Computed values

- RhSn₂ (Fm3̄m, no. 225): vdW-DF-cx theoretical energy gap 0.00 eV [observed: RhSn2 (C16, I4/mcm): band gap = 0 eV (a metal, no gap)]
- Ba₃NbAs₃O (Pnma, no. 62): HSE06 theoretical energy gap 1.60 eV